DFT results

wurtzite cadmium sulphide (at 4.5 GPa) was studied in DFT-PBEsol, where its lowest zone-center optical phonon frequency (negative if imaginary) equals 27.02 1/cm.
Within DFT-HSE06, Sn(SeO3)2 (space group P21/c) is found to have a calculated Eg of 4.95 eV.
InSnO3F (space group P42/m) was studied in DFT-r2SCAN, where its V/N equals 12.8 A^3/atom.
Within DFT-PBE, LiO6OsSi2 (space group Fm-3m, #225) is found to have a lowest zone-center optical phonon frequency (negative if imaginary) of -303.8 1/cm.